alpha-krypton difluoride [I4/mmm, #139], at a pressure of 2 GPa
functional: DFT (LDA)
average volume per atom: 15 Å3/atom

Ba2ScPbO6 [Fm-3m]
functional: vdW-DF2
remark: doubtful: the average over energy may be far from the value at the Fermi level itself, and can even change the other way
mean density of states in a window of roughly ±0.4 eV centred on EF: 0.775 states/eV per atom

silver hexafluorotantalate (AgTaF6) [P42/mcm, #132], (112) surface plane
functional: DFT-r2SCAN
surface energy: 0.2 J/m²

scandium monogermanide (ScGe) [Pnma, #62]
functional: DFT-r2SCAN
ΔHf: -0.9 eV/atom

TaURbO6 [Imma, #74]
functional: DFT-r2SCAN
calculated minimum direct band gap: 2.03 eV
calculated band-gap energy (incl. SOC): 1.71 eV

Li2HF [C2/m, #12]
functional: DFT-PBEsol
electron band mass: 0.70 m0

Co3O5B ludwigite
functional: r²SCAN+U
total magnetic moment per atom: 0.3 μ_B/atom

YTlTe2 [R-3m, #166]
functional: r²SCAN+rVV10 shifted to the HSE06 gap
long-wavelength limit of the optical refractive index n∞: 2.95
electronic part of the relative permittivity (εel): 8.68
real part of the complex refractive index at 589 nm: 3.37
long-wavelength refractive-index anisotropy: 0.082
589 nm birefringence: 0.090
direct absorption edge (α = 1 μm⁻¹): 2.51 eV

ZnNiSb [F-43m, #216], dilute Si impurity
functional: DFT-r2SCAN
remark: it replaces Zn
dissolution enthalpy under solute-saturated conditions: 0.56 eV
solute misfit volume: -1.3 Å³ per solute atom

Hf4CaN5 [R-3m, #166]
functional: DFT-r2SCAN
unscreened plasma frequency: 5.74 eV
root-mean-square Fermi velocity: 8.05 ×10⁵ m/s
ρλ: 12.8 ×10⁻¹⁶ Ω m²
lowest plasma frequency ωp: 3.20 eV
ωp,max: 6.66 eV
best-axis ρλ: 9.68 ×10⁻¹⁶ Ω m²

inverse Heusler GaCoFe2
functional: optB88-vdW
site-resolved spin magnetic moment of Fe: 2.56 μB
site-resolved spin magnetic moment of Co: 1.07 μB

Mg14TiCu [P-6m2]
functional: DFT-r2SCAN
average net Bader charge per Mg atom: 0.55 e
average net Bader charge per Ti atom: -4.85 e
average net Bader charge per Cu atom: -2.52 e